{"formula": "amorphous Ge34Sb13S30Te23", "xc": "r²SCAN+rVV10", "remark": "a learned potential made the glass", "clamped-ion relative permittivity": 14.6, "ε_s": 33.1}
{"formula": "amorphous As29Si22Ge19Se30", "xc": "r²SCAN+rVV10", "remark": "a learned potential made the glass", "clamped-ion relative permittivity": 11.0, "ε_s": 17.1}
{"formula": "non-crystalline Ti₀.₆Nb₀.₂₆Hf₀.₁₄O₂.₁₃", "xc": "r²SCAN+rVV10", "remark": "a learned potential made the glass", "clamped-ion relative permittivity": 5.23, "ε_s": 27.5}
{"formula": "non-crystalline Si₀.₆₃Al₀.₃₇OxNy (N/(N+O) = 0.19)", "xc": "r²SCAN+rVV10", "remark": "a learned potential made the glass", "clamped-ion relative permittivity": 2.70, "ε_s": 6.41}
{"formula": "amorphous Hf60Al25Sc15 oxynitride with 50% N", "xc": "r²SCAN+rVV10", "remark": "a learned potential made the glass", "clamped-ion relative permittivity": 5.41, "ε_s": 22.8}
{"formula": "non-crystalline Si₀.₉₄Sr₀.₀₆OxNy (N/(N+O) = 0.67)", "xc": "r²SCAN+rVV10", "remark": "a learned potential made the glass", "clamped-ion relative permittivity": 3.45, "ε_s": 7.81}
{"formula": "amorphous Ti51Nb35Ta14 oxide", "xc": "r²SCAN+rVV10", "remark": "a learned potential made the glass", "clamped-ion relative permittivity": 5.08, "ε_s": 26.5}
{"formula": "non-crystalline Hf₀.₆₂Al₀.₂₇Zr₀.₁₁O₁.₈₆₅", "xc": "r²SCAN+rVV10", "remark": "a learned potential made the glass", "clamped-ion relative permittivity": 4.16, "ε_s": 18.8}
{"formula": "non-crystalline Si₀.₅₅P₀.₂₃Al₀.₂₂O₂.₀₀₅", "xc": "r²SCAN+rVV10", "remark": "a learned potential made the glass", "clamped-ion relative permittivity": 2.16, "ε_s": 4.19}
{"formula": "non-crystalline As₂₀Ge₁₅Se₄₅Te₂₀", "xc": "r²SCAN+rVV10", "remark": "a learned potential made the glass", "clamped-ion relative permittivity": 8.65, "ε_s": 13.0}
{"formula": "amorphous Si85P15 oxide", "xc": "r²SCAN+rVV10", "remark": "a learned potential made the glass; the cells have voids", "clamped-ion relative permittivity": 2.19, "ε_s": 4.05}
{"formula": "non-crystalline B₀.₆₃Al₀.₃₇OxNy (N/(N+O) = 0.24)", "xc": "r²SCAN+rVV10", "remark": "a learned potential made the glass", "clamped-ion relative permittivity": 2.76, "ε_s": 5.93}